First-principles data

Q: What does r²SCAN+rVV10 with HSE06 band edges give for wurtzite aluminum antimonide (space group P6₃mc)?
A: The p-type doping limit above the VBM is -0.72 eV and the EC − EF at the n-type dopability limit is -0.02 eV.

Task: estimate the r²SCAN+rVV10 with HSE06 band edges result for Ag₂CdGeSe₃Te (space group Cm).
Answer: p-type doping limit above the VBM 0.04 eV and EC − EF at the n-type dopability limit 0.12 eV

Q: What does r²SCAN with HSE06 band edges give for CuPt₂S₄ (space group P2/m)?
A: The p-type doping limit above the VBM is 0.15 eV and the EC − EF at the n-type dopability limit is -0.35 eV.

Q: What does r²SCAN with HSE06 band edges give for Mg₅O₆Zn (space group C2/m) (remark: only lower bounds)?
A: The p-type doping limit above the VBM is 0.15 eV and the EC − EF at the n-type dopability limit is 1.36 eV.

Task: estimate the r²SCAN with HSE06 band edges result for FeRuSiTi (space group F4̄3m).
Answer: p-type doping limit above the VBM -0.52 eV and EC − EF at the n-type dopability limit 0.75 eV

Q: What does r²SCAN with HSE06 band edges give for T2-Al₂C₂Mg?
A: The p-type doping limit above the VBM is -0.01 eV and the EC − EF at the n-type dopability limit is 0.23 eV.

Task: estimate the r²SCAN with HSE06 band edges result for pyrite-type CdS2 (space group Pa-3).
Answer: p-type doping limit above the VBM -0.66 eV and EC − EF at the n-type dopability limit 1.24 eV

Task: estimate the r²SCAN with HSE06 band edges result for Cu₂S₂SiTe₂Zn (space group C2).
Answer: p-type doping limit above the VBM 0.11 eV and EC − EF at the n-type dopability limit 1.12 eV

Q: What does r²SCAN with HSE06 band edges give for tetragonal perovskite strontium stannate?
A: The p-type doping limit above the VBM is 0.92 eV and the EC − EF at the n-type dopability limit is -0.98 eV.